tetragonal Mn2FeSnN (space group P4/mmm) was studied in r2SCAN + SOC, where its m_orb(Fe) for M ∥ c equals 0.071 Bohr magnetons, its m_orb(N) for M ∥ c equals -0.001 Bohr magnetons and its N orbital moment for magnetization along the a axis equals 0.003 Bohr magnetons.
Within r2SCAN + SOC, monoclinic HfTiI6 (space group C2/m) is found to have a μ_orb of Ti (spins ∥ b) of -0.009 Bohr magnetons.